First-principles data

orthorhombic CdZnBe2Te4 (Pmn21, No. 31) by r²SCAN+rVV10 -> total magnetic moment per formula unit 0.00 μB
monoclinic zirconium(IV) nitride (P21/m, No. 11) by r2SCAN -> total magnetic moment 0.00 μB/formula unit
cubic manganese(II) telluride (Fm-3m, No. 225) by HSE06 (remark: not the ground state) -> magnetic moment per formula unit 4.95 μB
double perovskite LiLa2RuO6 by AM05 (remark: other calculations of this phase find no net moment) -> total magnetic moment 3.0 μB/formula unit
BaZr4N6 (P2/m) by r2SCAN -> magnetic moment 0.00 μB per formula unit
orthorhombic La2Ir2GeAs (Imm2, No. 44) by r2SCAN -> magnetic moment 0.00 μB per formula unit
monoclinic vanadium monoxide (C2/m, No. 12) by r²SCAN+U -> total spin moment per formula unit 0.00 μB
Sr2Be3Sc2B2O11 (I-4m2) by r2SCAN -> total magnetic moment 0.00 μB per formula unit